Formula	Space group	Method	Result
Hg<sub>2</sub>SSe	R-3m, no. 166	DFT-PBE	cell volume V (hexagonal axes) 276.8 Å³; number of formula units Z 3; volume per atom 23.07 Å³
Sn4O(PO4)2	I-4	r2SCAN+rVV10	cell volume V (Z = 2) 481.5 Å³
In<sub>3</sub>PAs<sub>2</sub>	P3m1, no. 156	DFT (LDA)	cell volume V (6 atoms) 160.2 Å³
Ga<sub>6</sub>Ba<sub>7</sub>C<sub>36</sub>	P-62m, no. 189	DFT-r2SCAN	cell volume V 749.2 Å³; number of formula units Z 1
MgBa<sub>2</sub>Cl<sub>6</sub>	P-3m1, no. 164	DFT-PBE	cell volume V 267.4 Å³; number of formula units Z 1
TaVO<sub>4</sub>	Cmmm, no. 65	DFT-PBEsol	cell volume V 130.8 Å³; number of atoms in the cell 12
Ag<sub>2</sub>Li<sub>4</sub>Sb<sub>4</sub>S<sub>9</sub>	C2/m, no. 12	DFT-r2SCAN	cell volume V 872.1 Å³; number of formula units Z 2
ThPdAg	I4/mmm	DFT-PBE	cell volume V (12 atoms) 267.2 Å³
LuIr2B2	I4/mmm	DFT-r2SCAN	cell volume V (Z = 2) 130.6 Å³
Zn<sub>2</sub>CdMgS<sub>4</sub>	P-42m, no. 111	PET-OMAD-S (machine-learned potential)	cell volume V 170.6 Å³; number of formula units Z 1; volume per atom 21.32 Å³
NaAgO	F-43m	SevenNet-0 (machine-learned potential)	cell volume V (Z = 4) 185.4 Å³
Ag<sub>2</sub>IrRuLa<sub>4</sub>	Pm, no. 6	DFT-PBEsol	cell volume V (Z = 1) 203.3 Å³
K5Sb2I	I4/mcm	DFT-r2SCAN	cell volume V (32 atoms) 1344 Å³
ZnPt3O6	Cmmm	DFT-r2SCAN	cell volume V 224.2 Å³; number of formula units Z 2
AuY<sub>2</sub>Ge	Amm2, no. 38	r2SCAN+rVV10	cell volume V 187.8 Å³; number of atoms in the cell 8
LaY4Au	P4/mmm	SG4	cell volume V 173.6 Å³; number of formula units Z 1; volume per atom 28.94 Å³
BiInAg	Imm2, no. 44	DFT-PBEsol	cell volume V (Z = 2) 144.0 Å³
IrMg<sub>24</sub>N<sub>15</sub>	R-3, no. 148	HSEsol	cell volume V (hexagonal axes, 120 atoms) 1501 Å³
Ta2MnFe	Fm-3m	DFT-PBEsol	cell volume V 222.9 Å³; number of atoms in the cell 16
AlV<sub>3</sub>	P4/mmm, no. 123	DFT-r2SCAN	cell volume V 54.99 Å³; number of atoms in the cell 4
AcPdP	P-6m2	DFT-r2SCAN	cell volume V 68.55 Å³; number of formula units Z 1; volume per atom 22.85 Å³
Co3Ni2Si10	C2/m	GFN1-xTB (tight binding)	cell volume V 421.5 Å³; number of formula units Z 2; volume per atom 14.05 Å³
VAlCSi	R3m	PET-OMat-S (machine-learned potential)	cell volume V (hexagonal axes) 143.5 Å³; number of formula units Z 3
zinc-blende Si<sub>0.5</sub>Ge<sub>0.5</sub>	F-43m, no. 216	PET-MAD-S 1.6 (machine-learned potential)	cell volume V 171.3 Å³; number of atoms in the cell 8